[self-consistent phonons (a learned potential corrected by r²SCAN+rVV10, on DFT's structure as the potential relaxed it when warm)] Ir4Ge3As2Se3 in P1, temperature: 300: vibrational free energy at 300 K by SCPH in a potential corrected to r2SCAN = -8.0 meV per atom, vibrational entropy at 300 K by SCPH in a potential corrected to r2SCAN = 353 J/(mol K), temperature from which it is stable by SCPH in a potential corrected to r2SCAN = 0.0 K, anharmonicity σ, without zero-point motion, at 300 K by SCPH in a potential corrected to r2SCAN = 0.14
[self-consistent phonons (a learned potential corrected by r²SCAN, on DFT's structure as the potential relaxed it when warm)] potassium nitrite (KNO2) in Cm, temperature: 300: vibrational free energy at 300 K by SCPH in a potential corrected to r2SCAN = 22.8 meV per atom, vibrational entropy at 300 K by SCPH in a potential corrected to r2SCAN = 114.4 J/(mol K), temperature from which it is stable by SCPH in a potential corrected to r2SCAN = 0.0 K, anharmonicity σ, without zero-point motion, at 300 K by SCPH in a potential corrected to r2SCAN = 0.52; vs measured: KNO2 (rhombic): standard entropy 36.35 cal/(mol K) (298 K)